crystal	symmetry	case	theory	result
In2ZnCo3	P4/mmm	-	DFT (r2SCAN)	principal component of the electric field gradient at the zinc site 1.13 ×10²¹ V/m²; EFG asymmetry (Zn) 0.75; magnitude of C_Q(Zn) 3.34 MHz; highest nuclear quadrupole resonance frequency of zinc 0.922 MHz; principal component of the electric field gradient at the indium site 0.79 ×10²¹ V/m²; EFG asymmetry (In) 0.38
TiSc2O	P6_3/mmc	biaxial ε_∥ = +2%, (0001) plane	BEEF-vdW	volume 16.6 Å^3/atom
Ru2SbAs3	Pm	at 300 K	DFT (r2SCAN)	phonon frequency below which 50% of the heat is carried 95 cm^-1; phonon frequency below which 90% of the heat is carried 189 cm^-1
hexagonal CdSe (10-10) with a tetragonal Co2B (110) overlayer	-	-	r²SCAN+rVV10	shortest interatomic distance across the interface 2.34 Å; interface dipole Δ -0.20 eV
ZnLa6Ge2	Immm	-	DFT (r2SCAN)	calculated band-gap energy 0.00 eV
CrMo3V2	Cmmm	-	DFT (r2SCAN)	Re ε_r at 633 nm wavelength -0.74; imaginary permittivity ε″ at 633 nm 32
pseudowollastonite (CaSiO3)	C2/c	P on Si's site, site 8f at 0.21 0.46 0.12	hybrid DFT (HSE06)	transition level ε(-1/+1) measured from the VBM 4.86 eV; transition level ε(-1/+1) measured down from the CBM 1.68 eV
Ru2AcB2	Fddd	-	DFT (r2SCAN)	free-carrier plasma frequency 2.61 eV; root-mean-square Fermi velocity 3.09 ×10⁵ m/s; λ × ρ_0 25.4 ×10⁻¹⁶ Ω m²; minimum plasma frequency 2.13 eV; largest principal plasma frequency 2.94 eV; ρλ product along the best axis 20.4 ×10⁻¹⁶ Ω m²